{"compound": "Fe5Pd2Pt5", "space_group": "C2/m", "method": "r2SCAN", "mean Bader basin volume (Fe) [Å³]": 10.4, "mean Bader basin volume (Pd) [Å³]": 15.0, "mean Bader basin volume (Pt) [Å³]": 17.7}
{"compound": "Rb4SnS4", "space_group": "P-43n", "method": "r²SCAN+rVV10 shifted to the HSE06 gap", "refractive index at long wavelengths": 1.88, "electronic permittivity": 3.54, "refractive index at 589 nm": 1.95, "Abbe number": 19, "onset of direct absorption at 1 per μm [eV]": 3.84, "computed onset above band gap [eV]": 0.17}
{"compound": "Hf5AlC2", "space_group": "P-6m2", "method": "PET-OMAD-S (machine-learned potential)", "remark": "without LO-TO splitting", "top optical phonon [cm⁻¹]": 578}
{"compound": "CuMnPu2O8", "space_group": "Cmmm", "method": "r2SCAN", "energy of formation [eV per atom]": -2.28}
{"compound": "Rb3LiCe2Se6", "space_group": "C2/m", "method": "r²SCAN+rVV10", "computed least direct gap [eV]": 1.26}
{"compound": "EuPaP2", "space_group": "R-3m", "method": "r2SCAN", "states at Fermi level with spin-orbit coupling [per eV per atom]": 1.14}
{"compound": "TiVO4", "space_group": "C2/m", "method": "r²SCAN+U", "field gradient Vzz (Ti) [×10²¹ V/m²]": 2.14, "field gradient's asymmetry (Ti)": 0.59, "quadrupole coupling size (Ti) [MHz]": 12.8, "highest NQR line (Ti) [MHz]": 2.64, "field gradient Vzz (V) [×10²¹ V/m²]": 7.03, "field gradient's asymmetry (V)": 0.05}
{"compound": "La2Ir5AlB2", "space_group": "P4/mbm", "method": "r2SCAN", "interband ε2 (3 eV)": 14, "interband ε2 (5 eV)": 13}
{"compound": "amorphous silicon-boron-hydrogen (46 at.% Si, 33 at.% B and 21 at.% H, 2.183 g/cc)", "method": "r²SCAN+rVV10", "remark": "a learned potential made the glass", "harmonic heat capacity (500 K) [J/(g K)]": 1.14, "harmonic heat capacity (600 K) [J/(g K)]": 1.21}
{"compound": "CsHoCdTe3", "space_group": "Cmcm", "system": "Cs on Cd's site", "method": "r²SCAN+rVV10 with HSE06 band edges", "unpaired electrons (charge +1)": 0.00, "unpaired electrons (charge 0)": 1, "unpaired electrons (charge -1)": 0.00}
{"compound": "B1 AlN", "system": "Ti_Al", "method": "HSE06", "transition level above valence band (+1/0) [eV]": 2.43, "transition level below conduction band (+1/0) [eV]": 3.63, "transition level above valence band (0/-1) [eV]": 3.89, "transition level below conduction band (0/-1) [eV]": 2.17, "transition level above valence band (-1/-2) [eV]": 5.12, "transition level below conduction band (-1/-2) [eV]": 0.94}
{"compound": "TaNb4TiC3", "space_group": "Cm", "system": "neutral Ta vacancy, 36-atom cell, from the pure elements", "method": "BLYP", "remark": "doubtful: it includes the strain energy of another functional's geometry", "defect formation energy [eV]": 4.08}